r2SCAN gives AuInO2 [R-3m] a formation energy of -1.17 eV/atom. r2SCAN predicts that NbV3W4 [P4/mmm] has a formation energy of -0.04 eV/atom. r2SCAN predicts that HoAu3Al7 [R-3c] has a formation energy of -0.56 eV/atom. r2SCAN predicts that Sc₃CSb [Cmmm, orthorhombic] has a formation energy of -0.88 eV/atom. r2SCAN+rVV10 gives HgAg₂IBr₃ [Cm, monoclinic] a formation energy of -0.42 eV/atom. r2SCAN gives Ti4Mn3Co [P4/mmm] a formation energy of -0.20 eV/atom. MACE-MPA-0 (machine-learned potential) predicts that Cu10AlIn [P-62m] (2 + 2 superlattice) has a formation energy of -0.05 eV/atom. PET-MAD-S 1.6 (machine-learned potential) predicts that Hg₂SiTe₄ [I4̄2m, tetragonal] has a formation energy of -0.16 eV/atom. SCAN gives AlGeO₃ [P3̄1m, trigonal] (remark: doubtful: it includes the strain energy of another functional's geometry) a formation energy of -2.54 eV/atom. PBEsol predicts that In2Ga5P7 [I-4m2] has a formation energy of -0.33 eV/atom. r2SCAN predicts that RbTe₂O₆ [Fd3̄m, cubic] has a formation energy of -1.26 eV/atom. r2SCAN+U gives Co₉Cu₃O₁₆ [C222, orthorhombic] a formation energy of -1.15 eV/atom.